DFT results

Ca3S7Sn2 (P63), T = 600 K / r2SCAN+rVV10 / phonon thermal conductivity (κ_ph) 1.5 W/mK / isotopically pure lattice thermal conductivity 1.5 W/mK / lattice thermal conductivity at a grain size of 100 nm 1.2 W/mK / lattice contribution to the thermal diffusivity 0.96 mm²/s / isochoric volumetric heat capacity 1.57 MJ/(m³ K) / anharmonic linewidth/frequency (heat-capacity-weighted, %) 4.8